crystal, space group, method, result
Pd2W3, I4/mmm, r²SCAN, unit cell volume 152.9 Å³; number of formula units Z 2
BiAgPd2, Fm-3m, r²SCAN, cell volume V (Z = 4) 290.9 Å³
CaLa2SnC, P4/mmm, LDA, volume of the conventional unit cell (5 atoms) 127.9 Å³
CaSeO2, P-1, optB86b-vdW, volume of the conventional unit cell (12 atoms) 199.8 Å³; volume per atom 16.65 Å³
Ti2PtAl3, P3m1, BLYP, unit cell volume 103.3 Å³; number of atoms in the cell 6
Co3FeMn, P2/m, r²SCAN, unit cell volume (Z = 2) 115.7 Å³
ZrBa6S8, Fm-3m, r²SCAN, volume of the conventional unit cell 1991 Å³; number of formula units Z 4
Cs2SeS, Imm2, r2SCAN+rVV10, cell volume V 354.9 Å³; number of atoms in the cell 8
Zr3ZnAl3, C2/m, r²SCAN, cell volume (Z = 4) 526.7 Å³
CaBGeN, P4/nmm, optB88-vdW, unit-cell volume (8 atoms) 115.7 Å³
BiK3As6Se12, P-3, r2SCAN+rVV10, unit cell volume (22 atoms) 627.7 Å³; volume per atom 28.53 Å³
Nb2WTaSi4Sb4, I4mm, r2SCAN+SOC, conventional cell volume 432.7 Å³; number of atoms in the cell 24
CuCdSe2O6, P2_1/c, BEEF-vdW, cell volume (40 atoms) 638.4 Å³
Bi2CuZr6, P-62m, r²SCAN, unit cell volume 202.0 Å³; number of formula units Z 1; volume per atom 22.45 Å³
Ga2Au3AgTi2, P4mm, HSE06, unit cell volume (8 atoms) 136.4 Å³; volume per atom 17.04 Å³
BaPbTi2O6, R3m, GGA-PBEsol, "volume of the unit cell (hexagonal axes, 30 atoms) 375.1 Å³"